formula  symmetry  method  spin polarisation of current [%]
Cs2RbCr2Cl7  #139  r2SCAN+U+rVV10  100
CsMnZrSe3  #63  r2SCAN+rVV10  -100
PaHCl2  P63/mmc  r2SCAN+rVV10  100
Ni3O4  #12  r2SCAN+U  100